Calculated properties

With r2SCAN, we obtain for CrMg2N3 (Cmc2_1) a K/G of 2.49, a longitudinal acoustic velocity of 6.79 km/s, a transverse acoustic velocity of 3.47 km/s, a mean sound speed of 3.89 km/s, a Debye characteristic temperature of 511 K and a κL,min of 1.5 W/m-K.
Calculations on V2MoPt (P4/mmm) with r2SCAN yield a fractional change in magnetic moment per fractional change in volume of 3.32 and an incompressibility K of 213 GPa.
Calculations on ZnGeO3 (C2/c) (carriers: electrons) with HSE06 yield a minimum eigenvalue of the electron effective mass tensor at the HSE06 level of 0.28 m_0, an effective mass m* of electrons along the axis of largest mass from the HSE06 hybrid functional of 0.29 m_0, an assured m*_DOS,e (HSE06) of 0.28 m_0, an electron complexity factor (HSE06) of 1, an assured Nv*K* for electrons (HSE06) of 1 and a min[E_CB2(k) − E_CB1(k)] for k near the CBM (HSE06) of 2.28 eV.
With HSE06+SOC, we obtain for conduction electrons in HgS (P6_3/m) a peak thermoelectric power factor per relaxation time at 300 K of 1.5 ×10¹⁰ W/(m K² s), a peak thermoelectric power factor per relaxation time at 600 K of 4.0 ×10¹⁰ W/(m K² s) and a peak thermoelectric power factor per relaxation time at 900 K of 7.2 ×10¹⁰ W/(m K² s).
Calculations on the (110) surface of IrIn (C2/m) with r2SCAN yield a surface energy γ of 1.40 J m-2.
Calculations on anatase (TiO2) with r2SCAN yield a CBM effective mass of 0.63 m_0. Experiment gives it an electron mass of 1 m_e (anatase, approximate).
With r2SCAN+SOC, we obtain for conduction electrons in TaInBa4O8 (Cmmm) a peak thermoelectric power factor per relaxation time at 300 K of 6.9 ×10¹⁰ W/(m K² s), a peak thermoelectric power factor per relaxation time at 600 K of 20 ×10¹⁰ W/(m K² s) and a peak thermoelectric power factor per relaxation time at 900 K of 30 ×10¹⁰ W/(m K² s).
With r2SCAN, we obtain for LaTeF (P-6m2) an average volume per atom of 24.4 Å3/atom.
With PBEsol, we obtain for the (001) ScLiSi2O6 surface (C2/c) (7.5 Å slab) a surface energy γ of 1.41 J m-2.
With r2SCAN+U+rVV10, we obtain for CdCl2-type CoCl2 (R-3m) a Néel temperature of 20 K, a magnetic transition temperature (MFA) of 35 K, a Curie–Weiss temperature of 28 K, a magnon band width of 9.8 meV, a maximum magnon velocity v_max of 0.55 km/s and a lowest magnon velocity of 0.42 km/s. Experiment gives CoCl2 (R-3m) a Néel temperature of 25 K (hexagonal layered) and a Curie-Weiss temperature of 38.1 K (CdCl2 type, magnetic susceptibility).
With HSE06, we obtain for In2Mn2TlCl7 (C2/m) a calculated bandgap of 3.98 eV.
Calculations on Sn6Fe6Lu (P6/mmm) with r2SCAN (remark: metallic, and in good metals electrons carry most of the heat) yield a K/G of 1.63, a longitudinal acoustic velocity of 4.61 km/s, a transverse acoustic velocity of 2.68 km/s, a mean sound speed of 2.97 km/s, a Debye characteristic temperature of 342 K and a κL,min of 0.83 W/m-K.